Within PET-MAD-S 1.6 (machine-learned potential), t-hafnium dioxide is found to have a cell volume V (Z = 2) of 66.70 Å³.
Within MS-B86bl, the hafnium zirconium nitride HfZr2N2 [Immm] is found to have a cell volume V (Z = 2) of 143.7 Å³ and a volume per atom of 14.37 Å³.
Within DFT (LDA), Bi (bismuth) [C2/m] is found to have a cell volume V (4 atoms) of 127.3 Å³.
Within DFT-PBEsol, Cu2ScAlSe4 [Fmm2] is found to have a cell volume V of 717.4 Å³, a number of atoms in the cell of 32 and a volume per atom of 22.42 Å³.
LaIr intermetallic [C2/m] was studied in DFT-r2SCAN, where its cell volume V equals 247.9 Å³ and its number of atoms in the cell equals 8.
Within SevenNet-l3i5+D3(BJ) (machine-learned potential), InSiTe3 [P-31m] is found to have a cell volume V of 307.4 Å³, a number of formula units Z of 2 and a volume per atom of 30.74 Å³.
Within DFT-PBE, Ni3Cu3Al2 intermetallic [R-3m] is found to have a cell volume V (hexagonal axes, 24 atoms) of 286.4 Å³ and a volume per atom of 11.93 Å³.
the magnesium antimonide MgSb2 [P21/m] was studied in PET-OMat-S (machine-learned potential), where its cell volume V (Z = 2) equals 163.9 Å³.
Within r2SCAN+D4, MgFe2O4 [Imma] is found to have a cell volume V (Z = 4) of 288.7 Å³ and a volume per atom of 10.31 Å³.
Cu2ZnGa intermetallic [Pnma] was studied in DFT-r2SCAN, where its cell volume V equals 204.6 Å³, its number of atoms in the cell equals 16 and its volume per atom equals 12.79 Å³.
L12 CrPt3 [Pm-3m] was studied in DFT-PBEsol, where its cell volume V equals 57.58 Å³, its number of atoms in the cell equals 4 and its volume per atom equals 14.40 Å³.
the scandium molybdenum chloride ScMoCl6 [P2/m] was studied in r2SCAN+rVV10, where its cell volume V (Z = 2) equals 385.9 Å³.
Within r2SCAN+U, Na10Cu6MgO12 [Cm] is found to have a cell volume V (58 atoms) of 713.4 Å³.
Within DFT-r2SCAN, Mg2Ir2Sn intermetallic [Immm] is found to have a cell volume V of 181.7 Å³ and a number of formula units Z of 2.
Within rSCAN, the gallium aluminum nitride Ga2AlN3 [I-4m2] is found to have a cell volume V of 132.5 Å³ and a number of formula units Z of 2.
Sc2Hf2Pd9Pt3 [Fmm2] was studied in PET-OMat-S (machine-learned potential), where its cell volume V (Z = 4) equals 1030 Å³.